PBEsol run on ZrScRu₇ [Cm] finished: volume of the unit cell = 278.6 Å³, number of atoms in the cell = 18, volume per atom = 15.48 Å³